Calculated properties

We ran HSEsol on Ba2InO4 (I4/mmm) and found that its conventional cell volume (14 atoms) is 227.7 Å³.